Simulation summary

## cubic diamond (C), substitutional Ge atom paired with a substitutional Sn atom (Ge_{C}–Sn_{C})
DFT-HSE06 results
remark: Ge_C–Sn_C(+2) may not be converged; shallow levels aren't counted
highest stable q: 2 e

## tetragonal rutile SnO₂, N substituting for O paired with N substituting for O (N_{O}–N_{O})
DFT-HSE06 results
remark: shallow levels aren't counted
highest stable q: 3 e
lowest stable net charge: -2 e

## rutile GeO₂, vacant Ge site paired with the H interstitial (Vac_{Ge}–Hᵢ)
DFT-HSE06 results
remark: the host may rearrange around v_Ge–H_i(+1); v_Ge–H_i can rearrange into a lower defect; shallow levels aren't counted
highest stable q: 1 e

## Ge, substitutional Al atom paired with a substitutional S atom (Al_{Ge}–S_{Ge})
DFT-HSE06 results
remark: shallow levels aren't counted
highest stable q: 1 e
lowest stable net charge: -1 e